## Sr2InGaO5 (Cmc2_1, no. 36)
r2SCAN meta-GGA results
electron mass (along a): 0.29 m_e
electron mass (along b): 0.36 m_e
electron mass (along c): 0.37 m_e